{"compound": "cubic ZrBaO3", "system": "started as Amm2", "expt.": "static permittivity 43 (ceramic, at 1 MHz)", "method": "GGA-PBE", "remark": "doubtful", "static dielectric constant": 65.3}
{"compound": "ScBiKr2F6", "space_group": "Fm-3m", "system": "gap: HSE06, wavelength: 193, thickness: 500", "method": "r2SCAN with independent particles and HSE06's gap, where absorption reaches 1 per μm", "photon energy at which absorption reaches 1 per μm [eV]": 7.14}
{"compound": "TlGeI2Cl", "space_group": "Cmc21", "method": "r2SCAN+rVV10", "density [g/cm³]": 5.57, "energy above competing phases [meV/atom]": 16, "cohesive energy [eV/atom]": 2.80}
{"compound": "RhSi", "space_group": "Pnma", "method": "HSE", "calculated band gap [eV]": 0.00}
{"compound": "Hg2SSe", "space_group": "P3m1", "system": "on the lattice of Cd2SSe", "method": "WC", "calculated band gap [eV]": 0.00}
{"compound": "AgBaAs", "space_group": "P63/mmc", "method": "r2SCAN+rVV10", "density [g/cm³]": 6.49, "energy above competing phases [meV/atom]": -79, "cohesive energy [eV/atom]": 3.77}
{"compound": "alpha-Tl", "method": "GGA-PBEsol", "lowest optical phonon at the zone centre (negative if imaginary) [cm⁻¹]": 31.73}
{"compound": "GeSiO4", "space_group": "Cmmm", "system": "+2.4% biaxial strain in the (001) plane", "method": "vdW-DF2", "energy relative to the unstrained cell [meV/atom]": 9.363, "mean in-plane stress, positive in tension [GPa]": 6.236}
{"compound": "MnVP", "space_group": "P-62m", "system": "double counting: fixed, kelvin: 600", "method": "PBEsol+DMFT at 600 K with a fixed double counting", "magnetic ions' share of the states at the poorer edge of the gap by DMFT, taken as 0 if there is no gap or a wide band sets it [%]": 0.0, "mean lasting moment of the Mn atoms by DMFT [μB]": 1.1}
{"compound": "HfP2S7", "space_group": "C2", "method": "r2SCAN+rVV10", "magnetic moment [μB/atom]": 0.00}
{"compound": "Pt2HgSe3", "space_group": "R-3m", "method": "r2SCAN+rVV10", "calculated band gap [eV]": 0.00}
{"compound": "K3TlO3", "space_group": "C2/m", "method": "r²SCAN", "density [g/cm³]": 4.32, "energy above competing phases [meV/atom]": 11, "cohesive energy [eV/atom]": 3.11}
{"compound": "SnPdMgAg", "space_group": "F-43m", "method": "DFT-LDA", "lowest optical phonon at the zone centre (negative if imaginary) [cm⁻¹]": 85.83}
{"compound": "GaBiSe3", "space_group": "Cm", "method": "a learned potential, harmonic, on a structure that the potential relaxed and DFT didn't", "lowest optical phonon at Γ (negative if imaginary) by a learned potential [cm⁻¹]": 14, "highest phonon at Γ without the LO shift by a learned potential [cm⁻¹]": 279, "lowest phonon among the waves that double the cell (negative if imaginary) by a learned potential [cm⁻¹]": -10, "most imaginary phonon (negative, or 0 if there is none) by a learned potential [cm⁻¹]": -10, "top of the phonon spectrum by a learned potential [cm⁻¹]": 293}
{"compound": "Zn2IrTh6", "space_group": "I4/m", "method": "GGA-PBE", "density [g/cm³]": 11.86, "energy above competing phases [meV/atom]": 37, "cohesive energy [eV/atom]": 5.56, "states at Fermi level [per eV per atom]": 1.32}
{"compound": "MnNi3Cl8", "space_group": "R-3m", "method": "r2SCAN+U+rVV10", "largest atomic moment [μB]": 4.46, "magnetisation [T]": 0.00, "lead of parallel spins over the best other order [meV per magnetic atom]": -1}
{"compound": "Ru2Al2Ge", "space_group": "P-3m1", "method": "r²SCAN", "density [g/cm³]": 7.10, "energy above competing phases [meV/atom]": 217, "cohesive energy [eV/atom]": 5.13, "states at Fermi level [per eV per atom]": 0.47}
{"compound": "AlHS2", "space_group": "Pmn21", "method": "r²SCAN", "formation energy [eV/atom]": -0.81}
{"compound": "Y2Ni2Sn", "space_group": "Immm", "method": "r²SCAN", "calculated band gap [eV]": 0.00}
{"compound": "HfWN2", "space_group": "P-6m2", "method": "GGA-PBEsol", "formation energy [eV/atom]": -1.05}
{"compound": "In3Li", "space_group": "Pm-3m", "method": "r2SCAN+rVV10, from the optical spectrum", "plasma energy of the free electrons [eV]": 9.03}
{"compound": "L12 LuAl3", "space_group": "Pm-3m", "method": "r2SCAN+rVV10", "formation energy [eV/atom]": -0.46}
{"compound": "HfHCl", "space_group": "R-3m", "method": "r2SCAN+rVV10", "ratio of the second-greatest to the greatest of the three principal plasma energies": 1}
{"compound": "WFeHg2O6", "space_group": "P-1", "method": "r2SCAN+U", "formation energy [eV/atom]": -1.32}
{"compound": "tetragonal BaO2", "space_group": "I4/mmm", "system": "at 2.5 GPa", "method": "PBE+D3(BJ)", "hole mass (harmonic mean over directions) [m_e]": 2.838}
{"compound": "spinel In2CdSe4", "method": "r2SCAN+rVV10", "formation energy [eV/atom]": -0.71}
{"compound": "ScTbCl6", "space_group": "R-3", "method": "r2SCAN+rVV10", "remark": "4f levels left out", "calculated band gap [eV]": 4.05}
{"compound": "Sc3IF8", "space_group": "I4mm", "method": "r²SCAN", "density [g/cm³]": 3.14, "energy above competing phases [meV/atom]": 60, "cohesive energy [eV/atom]": 5.58}
{"compound": "ZnPb5Te6", "space_group": "C2/m", "method": "GGA-PBEsol", "calculated band gap [eV]": 0.00}
{"compound": "Al3RuPtRh", "space_group": "P4mm", "method": "PET-OMat-S (machine-learned potential)", "formation energy [eV/atom]": -0.95}
{"compound": "IrAsS", "space_group": "Pmn21", "method": "r2SCAN with spin-orbit coupling", "share of the conduction edge's spins on one axis in r2SCAN [%]": 100, "spin splitting at the conduction edge in r2SCAN [meV]": 151, "spin splitting at the valence edge in r2SCAN [meV]": 28, "valley splitting of the valence edge in r2SCAN [meV]": 0.000}
{"compound": "ScAgSe2", "space_group": "R3m", "expt.": "ScAgSe2 (orthorhombic, AgErSe2 type, P212121): density 5.33 g/cm³ (X-ray density)", "method": "r2SCAN+rVV10", "density [g/cm³]": 5.51, "energy above competing phases [meV/atom]": 25, "cohesive energy [eV/atom]": 4.46}